Simulation summary

[r2SCAN+rVV10] Ti2O3(TeO3) in No. 1: total spin moment per formula unit = 0.00 μB
[DFT-r2SCAN] CaZrSe3 in No. 11: total spin moment per formula unit = 0.00 μB
[vdW-DF-cx] nichromite (NiCr2O4): total spin moment per formula unit = 1.00 μB
[DFT-r2SCAN] Cd4ZnS5 in P63mc: total spin moment per formula unit = 0.00 μB
[DFT-PBEsol] B1 TmSb (remark: other calculations of this phase find no net moment): total spin moment per formula unit = 1.52 μB
[DFT-HSE06] LaFeTeO6 in No. 163: total spin moment per formula unit = 0.00 μB
[r2SCAN+rVV10] Ba4Ca5P6 in No. 157: total spin moment per formula unit = 0.00 μB
[PBEsol+SOC] Fe6Co2PtNi in No. 99 (remark: another spin order may be lower): total spin moment per formula unit = 20.47 μB